With r2SCAN+SOC, we obtain for AgCl₅FFrSn in P1, triclinic a unit cell volume (Z = 1) of 284.1 Å³.
With DFT (PBEsol), we obtain for zinc-blende CdTe in F-43m a unit cell volume (8 atoms) of 273.8 Å³.
With r2SCAN-L, we obtain for CsScO2 in P4/nmm a conventional cell volume of 153.9 Å³ and a number of formula units Z of 2.
With hybrid DFT (HSE06), we obtain for AlGa₃P₂Sb₂ in P3m1, trigonal a unit cell volume of 195.9 Å³ and a number of formula units Z of 1.
With PET-MAD-S 1.6 (machine-learned potential), we obtain for Cd4HgS5 in P3m1 a conventional cell volume of 510.3 Å³ and a number of formula units Z of 2.
Calculations on HfN₃Nb₂ in P-3m1, trigonal with DFT (r2SCAN) yield a volume of the conventional unit cell (Z = 1) of 65.92 Å³.
With rigid-ion Morse (force field), we obtain for Ba₃O₄Sr in Pm-3m, cubic a cell volume of 159.6 Å³ and a number of formula units Z of 1.
Calculations on Ag₅Zr in P4/mmm, tetragonal with DFT (PBEsol) yield a volume of the conventional unit cell (Z = 1) of 104.5 Å³.
Calculations on O₈Sr₂Ti₃ in C2/m, monoclinic with DFT (r2SCAN) yield a unit cell volume (Z = 2) of 346.1 Å³.
Calculations on Cu₂HgSe₄Si in I-42m, tetragonal with HISS yield a unit cell volume of 359.9 Å³ and a number of atoms in the cell of 16.
With hybrid DFT (HSE06), we obtain for Ca₃Ga₂N₄ in C2/c, monoclinic a conventional cell volume (36 atoms) of 491.4 Å³ and a volume per atom of 13.65 Å³.
With DFT (r2SCAN), we obtain for C₂FeV₂ in I4/mmm, tetragonal a unit cell volume of 99.00 Å³ and a number of atoms in the cell of 10.
Calculations on Ti3NiPd2Ge3 in Amm2 with hybrid DFT (HSE06) yield a unit cell volume of 266.7 Å³, a number of formula units Z of 2 and a volume per atom of 14.82 Å³.
With DFT (PBEsol), we obtain for Ba2ZnWO6 in Fm-3m a unit-cell volume of 527.4 Å³ and a number of atoms in the cell of 40.
Calculations on BaRe₄Si₄ in I4/m, tetragonal with DFT (r2SCAN) yield a volume of the unit cell (18 atoms) of 324.5 Å³.
With DFT (r2SCAN), we obtain for GaGe₆La₂ in C2/m, monoclinic a cell volume (Z = 4) of 798.1 Å³ and a volume per atom of 22.17 Å³.
With PET-MAD-S 1.6+D3(BJ) (machine-learned potential), we obtain for MgSc₂Se₄ spinel a unit-cell volume (Z = 8) of 1371 Å³.
With DFT (r2SCAN), we obtain for AsRuTe in P2₁/c, monoclinic a unit cell volume (Z = 4) of 238.8 Å³.
With DFT (LDA), we obtain for S₄Sn₃Te₂ in P3m1, trigonal a unit cell volume of 218.3 Å³ and a number of formula units Z of 1.
Calculations on O₈Pb₃V₂ in R-3m, rhombohedral with DFT (r2SCAN) yield a conventional cell volume (hexagonal axes) of 566.3 Å³ and a number of atoms in the cell of 39.
With PET-OMat-S (machine-learned potential), we obtain for FeLaO₆Sb₂ in R3, rhombohedral (remark: doubtful: it relaxed to a cell whose proportions differ from the given one's by over 8%) a unit cell volume (hexagonal axes) of 527.3 Å³, a number of formula units Z of 3 and a volume per atom of 17.58 Å³.
Calculations on TiWCoCu in Pmmm with optB88-vdW yield a unit cell volume of 53.59 Å³, a number of atoms in the cell of 4 and a volume per atom of 13.40 Å³.
Calculations on Si₅Sn₇ in Cm, monoclinic with DFT (r2SCAN) yield a conventional cell volume of 739.5 Å³ and a number of atoms in the cell of 24.
Calculations on InS₆Ta₂ in P-3m1, trigonal with DFT (r2SCAN) yield a unit cell volume of 590.0 Å³, a number of atoms in the cell of 27 and a volume per atom of 21.85 Å³.
With DFT (r2SCAN), we obtain for Co₂CuO₄ in I4₁/amd, tetragonal a volume of the unit cell (Z = 4) of 256.8 Å³.
With WC, we obtain for LiSb in P4/mmm, tetragonal a unit cell volume of 42.41 Å³, a number of atoms in the cell of 2 and a volume per atom of 21.20 Å³.
With hybrid DFT (HSE06), we obtain for CuIr₂Ta in Fm-3m, cubic a volume of the unit cell (Z = 4) of 230.8 Å³ and a volume per atom of 14.43 Å³.
With PET-OMat-S (machine-learned potential), we obtain for antifluorite Rb₂Se a cell volume (12 atoms) of 536.6 Å³ and a volume per atom of 44.72 Å³.
Calculations on NiCuBi2 in P-3m1 with GAM yield a cell volume V (Z = 1) of 89.39 Å³ and a volume per atom of 22.35 Å³.
With DFT (PBEsol), we obtain for In₃SbTe₂ in P-3m1, trigonal a unit cell volume of 170.9 Å³ and a number of atoms in the cell of 6.
With DFT (r2SCAN), we obtain for Zr2Pd2InBi in I-42d a volume of the unit cell (24 atoms) of 530.6 Å³.
With DFT (PBE), we obtain for N₅Nb₂Ti₃ in R-3m, rhombohedral a cell volume V (hexagonal axes, Z = 3) of 302.2 Å³.